HSE06 + spin-orbit coupling gives the ZnₓCd₁₋ₓTe (x = 0.0625)/MgTe heterojunction, strained to MgTe (001) an electron barrier from the first layer into the second of 0.987 eV, a hole barrier from the first layer into the second of 0.734 eV, a calculated first layer's gap of 1.282 eV and a calculated second layer's gap of 3.003 eV.
r2SCAN+U gives BaCoNbO5 (C2/c) an energy above hull of 96 meV/atom and a density of 5.31 g/cm³.
r2SCAN+rVV10 shifted to the HSE06 gap gives Sr₂TeBrCl (C2/m) a refractive index at long wavelengths of 1.90, an electronic permittivity of 3.61, a refractive index at 589 nm of 1.97, a birefringence at long wavelengths of 0.070, a birefringence at 589 nm of 0.092 and a Abbe number of 17.
r²SCAN gives a (10-10)-oriented NdAuIn surface (P-62m) (half a plane of NdAuIn termination above In) a tensile surface stress averaged over directions of 1.0 N/m.
HSE gives Ni₂InO₄ (Fd-3m) a calculated band gap of 0.0 eV.
r²SCAN gives TiNbMo (I4mm) a field gradient Vzz (Ti) of -0.44 ×10²¹ V/m², a field gradient's asymmetry (Ti) of 0.00, a quadrupole coupling size (Ti) of 2.65 MHz, a highest NQR line (Ti) of 0.569 MHz, a field gradient Vzz (Nb) of -1.04 ×10²¹ V/m² and a field gradient's asymmetry (Nb) of 0.00.
r²SCAN predicts that MoRh₂Pt (Ama2) has a shear modulus of 116 GPa, a Young's modulus of 307 GPa, a Poisson ratio of 0.33, a density of 14.3 g/cm³, a hydrostatic bulk modulus of 293 GPa and a universal anisotropy index of 0.15.
r²SCAN gives HoNiP (P6₃/mmc) an elastic constant (C11) of 260 GPa, an elastic constant (C12) of 110 GPa, an elastic constant (C13) of 91.9 GPa, an elastic constant (C33) of 162 GPa and an elastic constant (C44) of 74.4 GPa.